Simulation summary

| compound | space group | system | functional | remark | result |
|---|---|---|---|---|---|
| hexagonal Na<sub>5</sub>Np<sub>3</sub>O<sub>12</sub> (sodium neptunium oxide) | P-62m, #189 | - | r2SCAN+U | - | convex hull distance ΔE<sub>hull</sub> 48 meV/atom; Fermi-level density of states 0.36 per eV per atom; γ<sub>band</sub> 16.8 mJ/(mol K²); theoretical density 6.15 g/cm^3; DOS at the Fermi level (SOC included) 0.36 per eV per atom |
| orthorhombic Ce<sub>2</sub>HfTiN<sub>5</sub> (cerium hafnium titanium nitride) | Cmc2<sub>1</sub>, #36 | - | r²SCAN | - | convex hull distance ΔE<sub>hull</sub> 39 meV/atom; E<sub>coh</sub> per atom 6.52 eV/atom; Fermi-level density of states 0.49 per eV per atom; γ<sub>band</sub> 10.44 mJ/(mol K²); theoretical density 8.07 g/cm^3; energy of formation including the spin-orbit interaction -1.751 eV/atom |
| tetragonal CaIrSb<sub>2</sub> (calcium iridium antimonide) | P4/nmm, #129 | - | r²SCAN | - | convex hull distance ΔE<sub>hull</sub> 112 meV/atom; E<sub>coh</sub> per atom 4.20 eV/atom; Fermi-level density of states 0.38 per eV per atom; γ<sub>band</sub> 3.56 mJ/(mol K²); theoretical density 8.34 g/cm^3; energy of formation including the spin-orbit interaction -0.615 eV/atom |
| orthorhombic Nb-Co-Cu compound Nb<sub>6</sub>Co<sub>5</sub>Cu | Immm, #71 | - | PBEsol+DMFT | - | coefficient of the T-linear term in the electronic heat capacity 104.21 mJ/(mol K²) |
| amorphous Sn72Si28 oxide | - | - | r2SCAN+rVV10 | a learned potential made the glass | vibrational contribution to the entropy at 300 K 2.21 k_B per atom; vibrational zero-point energy 78.5 meV/atom |
| monoclinic CuScF<sub>5</sub> (copper scandium fluoride) | C2/c, #15 | - | r²SCAN | - | constant-volume heat capacity at 50 K 27.3 J/(mol K); constant-volume heat capacity at 100 K 70.7 J/(mol K); constant-volume heat capacity at 200 K 123.2 J/(mol K); constant-volume heat capacity at 298 K 146.3 J/(mol K); constant-volume heat capacity at 600 K 166.6 J/(mol K); constant-volume heat capacity at 1000 K 171.5 J/(mol K) |
| rhombohedral La<sub>2</sub>TiTe (lanthanum titanium telluride) | R-3m, #166 | - | PBEsol+DMFT | not the ground state | coefficient of the T-linear term in the electronic heat capacity 72.72 mJ/(mol K²) |
| LiCrCl4 | Imma | - | r2SCAN+U | - | constant-volume heat capacity at 50 K 28.2 J/(mol K); constant-volume heat capacity at 100 K 76.2 J/(mol K); constant-volume heat capacity at 200 K 121.8 J/(mol K); constant-volume heat capacity at 298 K 135.6 J/(mol K); constant-volume heat capacity at 600 K 145.8 J/(mol K); constant-volume heat capacity at 1000 K 148.2 J/(mol K) |
| hexagonal Gd<sub>3</sub>CuSnS<sub>7</sub> (gadolinium copper tin sulfide) | P6<sub>3</sub>, #173 | - | r²SCAN | - | phonon entropy at 50 K 50 J/(mol K); phonon entropy at 100 K 139 J/(mol K); phonon entropy at 200 K 289 J/(mol K); phonon entropy at 298 K 394 J/(mol K); phonon entropy at 600 K 594 J/(mol K); phonon entropy at 1000 K 745 J/(mol K) |
| CuClI | P-1 | +0.75% uniaxial strain along [100] | PBEsol+DMFT | - | coefficient of the T-linear term in the electronic heat capacity 2.616 mJ/(mol K²) |
| cubic Ga<sub>7</sub>AlAs<sub>8</sub> (gallium aluminum arsenide) | F-43m, #216 | - | r²SCAN | - | constant-volume heat capacity at 50 K 102 J/(mol K); constant-volume heat capacity at 100 K 227 J/(mol K); constant-volume heat capacity at 200 K 336 J/(mol K); constant-volume heat capacity at 298 K 368 J/(mol K); constant-volume heat capacity at 600 K 390 J/(mol K); constant-volume heat capacity at 1000 K 397 J/(mol K) |
| Y2NbPd9 | P4/mmm | - | r²SCAN | - | convex hull distance ΔE<sub>hull</sub> 0.0 meV/atom; E<sub>coh</sub> per atom 5.04 eV/atom; Fermi-level density of states 0.14 per eV per atom; γ<sub>band</sub> 3.8 mJ/(mol K²); theoretical density 10.31 g/cm^3 |